Task: estimate the MACE-MPA-0 (machine-learned potential) result for CdHg3ZnSTe4 in Cm.
Answer: unit-cell volume 662.3 Å³ and number of formula units Z 2

Q: What does r2SCAN+U give for Fe2VF6 in C2/m?
A: The unit-cell volume is 217.8 Å³ and the number of atoms in the cell is 18.

Task: estimate the r²SCAN result for BiTiSbO6 in P312.
Answer: unit-cell volume (Z = 1) 117.5 Å³

Q: What does r²SCAN give for SrTa4O6 in P4/mmm?
A: The unit-cell volume (11 atoms) is 139.8 Å³.

Q: What does SevenNet-l3i5 (machine-learned potential) give for Mg3LaSc2 in P4/mmm (remark: doubtful: it relaxed to a cell whose proportions differ from the given one's by over 8%)?
A: The unit-cell volume is 156.2 Å³, the number of formula units Z is 1 and the volume per atom is 26.03 Å³.

Q: What does OFR2 give for MgZnGe in P63/mmc?
A: The unit-cell volume (Z = 2) is 109.2 Å³.

Task: estimate the r²SCAN result for TiMo6Se8 in P-1.
Answer: unit-cell volume (Z = 1) 312.6 Å³

Q: What does r2SCANh give for CaSnSiO5 in C2/c?
A: The unit-cell volume (32 atoms) is 389.4 Å³.